Simulation summary

At the r²SCAN level, Hf2NbIr (P4/mmm) shows a modulus of the niobium nuclear quadrupole coupling e²Qq/h of 63.1 MHz and a highest nuclear quadrupole resonance frequency of niobium of 10.5 MHz.

According to r²SCAN, V3W3Al2 (R32) has an ε1 at 633 nm of 3.0 and an Im(ε) at 633 nm of 31.

According to r²SCAN, V4AuAlB2 (P-6m2) has a formation energy of -0.32 eV atom⁻¹.

According to r²SCAN, Na3MoO4F (Pnma) has a hydrostatic bulk modulus of 36.8 GPa.

According to r2SCAN+rVV10, C18H16CoN6O2S2 (P-1) has an average Bader volume of Co of 9.2 Å^3, an average Bader volume of C of 9.1 Å^3, an average Bader volume of O of 15.8 Å^3, an average Bader volume of N of 13.5 Å^3, an average Bader volume of H of 6.0 Å^3 and an average Bader volume of S of 31.8 Å^3.

According to GGA-PBEsol, ordered Sb2Se1.5Te1.5 (010) (Immm) (slab thickness = 6.0 Å) has a specific surface energy of 0.22 J/m².

According to an optimally tuned hybrid with spin-orbit coupling, Hf3WN6 (Cmc21) has a calculated energy gap of 2.56 eV.

According to r²SCAN, VPd5 (Amm2) has a V 3d partial density of states at the Fermi level per eV per V atom of 1.81 and a Pd 4d partial density of states at the Fermi level per eV per Pd atom of 0.59.

At the r²SCAN level, Ru3Bi deposited on HfO2 (remark: a learned potential made the glass) shows a work function of the separated electrode of 4.067 eV and an unrelaxed Wad of 0.204 J/m².

According to r²SCAN, SrAg2In (Pnma) has an ε2 at 0.5 eV excluding the intraband (Drude) term of 43, an ε2 at 0.75 eV excluding the intraband (Drude) term of 37, an ε2 at 1 eV excluding the intraband (Drude) term of 53, an ε2 at 1.25 eV excluding the intraband (Drude) term of 37, an ε2 at 1.5 eV excluding the intraband (Drude) term of 29 and an ε2 at 2 eV excluding the intraband (Drude) term of 19.

At the GGA-PBEsol level, Y6PdCu5 (Cmmm) shows a wavenumber of the lowest-lying optical phonon at the Brillouin zone centre (negative if imaginary) of 50.92 cm-1.

At the r2SCAN+rVV10 level, the Mo2B(001) (I4/mcm)/LiPb(10-11) (R-3m) interface shows a work of separation per unit area of 2.56 J/m², a shortest distance across the interface of 2.89 angstrom and a contact potential of 0.809 eV.

According to r²SCAN, V4Cr (R-3m) (under +2.25% shear between [11-20] and [0001]) has an electronic DOS in a window of about ±0.2 eV centered on the Fermi energy of 1.315 states/eV per atom, a strain energy of 1.341 meV/atom and a shearing stress (τ) of 1.541 GPa.

According to HSE06 + SOC, electrons in LuMoO4Cl (P-1) has a (PF/τ)_max (300 K) of 5.3 ×10¹⁰ W/(m K² s), a (PF/τ)_max (600 K) of 12 ×10¹⁰ W/(m K² s) and a (PF/τ)_max (900 K) of 16 ×10¹⁰ W/(m K² s).

According to r²SCAN, CaRh4As12 (Im-3) has a CIE L* of 77, a redness (a*) of -4, a b* value of -1 and a C*ab of 4.

At the r²SCAN level, La4Ni3In16 (P4/mmm) shows an elastic modulus c11 of 120 GPa, an elastic modulus c12 of 38.0 GPa, an elastic modulus c13 of 40.9 GPa, an elastic modulus c33 of 118 GPa, an elastic modulus c44 of 23.9 GPa and an elastic modulus c66 of 40.1 GPa.